Computed values

## Lu2RhIr [P4/mmm, No. 123]
r2SCAN results
conventional cell volume (Z = 1): 74.16 Å³